First-principles data

Calculations on Ba2LaFeO6 (space group Fm-3m) with PBEsol (remark: not the ground state) yield a magnetic moment per atom of 0.30 Bohr magnetons per atom.
With a dielectric-dependent hybrid+SOC, we obtain for the SrHf₀.₂₅Sn₀.₇₅O₃/BaTiO₃ heterojunction grown on BaTiO₃(001) (remark: this method failed a lab check: barrier for electrons) a conduction band step from the first layer to the second layer of -1.372 eV.
Calculations on a (111)-oriented FeRh₂S₄ surface (space group Fd3̄m) (half a plane of Rh termination above S) with r2SCAN yield an electron work function of 5.66 eV.
Calculations on AlBeNiO₄ (space group P2₁/c) with HSE06 yield an atomic volume of 8.3 Å^3/atom.
Calculations on BIn₂PPt₆ (space group I4mm) with r2SCAN yield a ΔHf of -0.44 eV per atom.
With GW (G0W0@r²SCAN), we obtain for Ag2InBSe4 (space group I-4) a calculated energy gap of 1.56 eV.
Calculations on GaRh₉W₂ (space group P4/mmm) with r2SCAN yield a calculated energy gap of 0.00 eV.
With r2SCAN, we obtain for LaPtAg (space group Pmma) a DOS at EF of 0.61 per eV per atom.
With r2SCAN, we obtain for Co₆CuLa₁₂ (space group Im3̄) a distance between nearest cobalt atoms of 2.28 Å, a shortest La–Co distance of 2.77 Å and a shortest La–Cu distance of 3.67 Å.
With r²SCAN+rVV10, we obtain for Cs₆S₄Sc (space group P6₃mc) a cohesive energy of 3.40 eV per atom and a D_calc of 3.74 g/cc.
With r2SCAN, we obtain for LuO₂Rb (space group R3̄m) (temperature: 600 K) a grain-interior phonon thermal conductivity parallel to a at 100 nm grain size of 4.1 W/(m·K), a lattice thermal conductivity κL of an individual 100 nm crystallite along the b axis of 4.1 W/(m·K) and a lattice contribution to the thermal conductivity along c within one grain of size 100 nm of 1.9 W/(m·K).
With r2SCAN, we obtain for RuTaZn (space group Cmcm) an Im ε_inter at ħω = 0.5 eV of 16, an Im ε_inter at ħω = 0.75 eV of 29, an Im ε_inter at ħω = 1 eV of 23, an Im ε_inter at ħω = 1.25 eV of 17, an Im ε_inter at ħω = 1.5 eV of 19 and an Im ε_inter at ħω = 2 eV of 17.
Calculations on CaLa2Se4 (space group Fd-3m) with r²SCAN+rVV10 yield a calculated smallest direct gap of 2.62 eV.
Calculations on AsSe₃Sn₄ (space group R3̄m) with r²SCAN+rVV10 yield an atomic volume of 25.9 Å^3/atom.
With r²SCAN+SOC, we obtain for n-type carriers in AgPt₂Se₃ (space group P3̄m1) (remark: The undoped crystal's own electrons and holes change the coefficient by 10 μV/K or more up to 10¹⁸ per cm³ at 300 K, up to 10¹⁹ at 600 K and up to 10²⁰ at 900 K, and the second set's often at heavier doping and lower temperature too. Those values hang on the gap, and on giving electrons and holes the same relaxation time. r2SCAN usually makes a gap too narrow. HSE06 gives these bands a gap of 0.55 eV) a (S²σ/τ)_max at T = 300 K of 21 ×10¹⁰ W/(m K² s), a (S²σ/τ)_max at T = 600 K of 61 ×10¹⁰ W/(m K² s) and a (S²σ/τ)_max at T = 900 K of 93 ×10¹⁰ W/(m K² s).
With r2SCAN, we obtain for calcium magnesium silicide (CaMgSi) (space group P4/nmm) an energy above hull (E_hull) of 25 meV atom⁻¹, a cohesive energy of 3.30 eV per atom and a D_calc of 2.20 g/cc.
Calculations on La₃PS₆ (space group Cmc2₁) with r²SCAN+rVV10 yield a ΔHf of -1.89 eV per atom.
Calculations on As₂BaCu₄ (space group Cmmm) with r2SCAN (remark: metallic, and in good metals electrons carry most of the heat) yield a bulk-to-shear modulus ratio of 2.56, a speed of longitudinal sound waves of 3.89 km/s, a shear-wave speed cs of 1.97 km/s, an average sound speed v_avg of 2.21 km/s, a Debye characteristic temperature of 249 K and a κ_min of 0.62 W/(m·K).
With r2SCAN, we obtain for Al₂CaZn₂ (space group I4/mmm) an atomic volume of 19.0 Å^3/atom.
With HSE06, we obtain for GeKO₅Pa (space group C2/c) a calculated energy gap of 5.31 eV.
Calculations on FePd₃Ti₄ (space group P4/mmm) with r2SCAN yield a magnetic moment per atom of 0.00 Bohr magnetons per atom.
Calculations on Be3GePN5 (space group C2) with r2SCAN yield a D_calc of 4.01 g/cc, a formation energy with respect to competing phases of 12 meV atom⁻¹ and a cohesive energy of 5.26 eV per atom.
With PBEsol, we obtain for Pb substituting for Al (14-fold site) in Fe4Al3Si (space group P4/mmm) (1 in 12) a unit cell dimension a of 2.825 Å, a c lattice constant of 11.45 Å, an average bond length at the dopant site (14 nearest neighbors) of 2.696 Å and a lattice volume change on a per-atom basis of 2.598 %.
Calculations on nickel phosphate (Ni₃(PO₄)₂) (space group Cmce) with r²SCAN+U yield a bulk elastic modulus of 168 GPa.
With QSGW, we obtain for O₄SnZr (space group P4̄m2) ((1+1) SL) a calculated energy gap of 4.26 eV.
Calculations on PdPtZr₄ (space group Cmmm) with r2SCAN yield a ΔHf of -0.64 eV per atom.
With r²SCAN+U, we obtain for a neutral O vacancy in CrVO4-type iron phosphate (at (0, 0.24, 0.05), Wyckoff 8f, μ_O at the O-rich limit) a net moment change of 0.0 μ_B.
With r2SCAN, we obtain for AuGa₂Ni₃ (space group P4/mmm) a Ni-3d N(EF) per eV per Ni atom of 0.58, an Au-5d N(EF) per eV per Au atom of 0.10, a Ga-4s N(EF) per eV per Ga atom of 0.039 and a Ga-4p N(EF) per eV per Ga atom of 0.24.
With r2SCAN, we obtain for CuInSeS (space group Cc) a Cu 3d orbital occupancy per atom of 9.8, an occupied Cu 3d band center relative to the valence band maximum of -1.76 eV, an In 5s orbital occupancy per atom of 1.0, an occupied In 5s band center relative to the valence band maximum of -6.85 eV, an In 5p orbital occupancy per atom of 1.5 and a Se 4p orbital occupancy per atom of 4.7.
Calculations on BePd₆Sb₂ (space group P6̄2m) with r2SCAN yield a ρλ along the worst axis of 19.7 ×10⁻¹⁶ Ω m².
With r²SCAN+U, we obtain for CaFeO₁₀Si₄ (space group P4/ncc) (remark: the magnetic order is undecided) a site magnetic moment (max.) of 3.45 μ_B, a spontaneous magnetization of 0.22 T and a magnetic energy difference ΔE = E_other − EFM (lowest-energy other order) of 0.0 meV per magnetic atom.
With r²SCAN+SOC, we obtain for n-type carriers in beta-tellurium dioxide (space group Pbca) a (S²σ/τ)_max at T = 300 K of 6.9 ×10¹⁰ W/(m K² s), a (S²σ/τ)_max at T = 600 K of 20 ×10¹⁰ W/(m K² s) and a (S²σ/τ)_max at T = 900 K of 35 ×10¹⁰ W/(m K² s).